Task: estimate the DFT-r2SCAN result for AgRhS2 in P21/m.
Answer: bulk modulus B0 98 GPa

Q: What does DFT-r2SCAN give for Hg3K2F8 in C2/m?
A: The bulk modulus B0 is 33 GPa.

Task: estimate the DFT-r2SCAN result for AuSrO2 in C2/m.
Answer: bulk modulus B0 92 GPa

Task: estimate the r2SCAN+rVV10 result for C11H10CdN2O5 in P-1.
Answer: bulk modulus B0 19 GPa

Task: estimate the DFT-PBEsol result for Mo2ZrSi6 in C222.
Answer: bulk modulus B0 187 GPa

Q: What does DFT-r2SCAN give for Fe7Y2 in R-3m?
A: The bulk modulus B0 is 109 GPa.

Task: estimate the DFT-r2SCAN result for C11b PdTi2.
Answer: bulk modulus B0 152 GPa

Q: What does PET-OMAD-S (machine-learned potential) give for chalcopyrite copper aluminum ditelluride?
A: The bulk modulus B0 is 56 GPa.

Q: What does DFT-r2SCAN give for FeCa6N5 in P63/mcm?
A: The bulk modulus B0 is 83 GPa.

Q: What does DFT-r2SCAN give for Rh3Ta in P63/mmc?
A: The bulk modulus B0 is 285 GPa.

Q: What does PET-MAD-S 1.6 (machine-learned potential) give for Pb2TlCsCl6 in R3?
A: The bulk modulus B0 is 20 GPa.

Q: What does DFT-PBEsol give for PdNiLiSb in P4/nmm?
A: The bulk modulus B0 is 127 GPa.

Q: What does DFT-r2SCAN give for Ir3Ni2Sr in P6/mmm?
A: The bulk modulus B0 is 195 GPa.

Task: estimate the r2SCAN+rVV10 result for Sn2Cu2Ca3P4 in P-3m1.
Answer: bulk modulus B0 51 GPa

Q: What does DFT-r2SCAN give for BaSnAs2O8 in C2/m?
A: The bulk modulus B0 is 58 GPa.

Task: estimate the DFT-r2SCAN result for Mn2Nb Laves phase.
Answer: bulk modulus B0 112 GPa

Task: estimate the DFT-r2SCAN result for Sn7Co2La3 in Cmmm.
Answer: bulk modulus B0 71 GPa

Task: estimate the r2SCAN+rVV10 result for C2H10MgN8O4 in P21/c.
Answer: bulk modulus B0 30 GPa

Q: What does DFT-r2SCAN give for Bi4BaO9 in P2/c?
A: The bulk modulus B0 is 78 GPa.

Q: What does r2SCAN+rVV10 give for Cu3ZrSi2 in C2/m?
A: The bulk modulus B0 is 155 GPa.

Q: What does DFT-r2SCAN give for La3Pd6Ga2 in Im-3m?
A: The bulk modulus B0 is 78 GPa.

Q: What does DFT-r2SCAN give for Ru5MoV2 in Fmm2?
A: The bulk modulus B0 is 277 GPa.

Task: estimate the rigid-ion Morse (force field) result for SnSiO4 in I-4m2.
Answer: bulk modulus B0 206 GPa

Q: What does SG4 give for PbTiMg2 in P4/mmm (on the lattice of Mg2TiHg)?
A: The bulk modulus B0 is 89 GPa.